Simulation summary

With r²SCAN+rVV10, we obtain for NaSn2Bi2 (R-3m) a unit cell volume (hexagonal axes, 15 atoms) of 475.2 Å³ and a volume per atom of 31.68 Å³.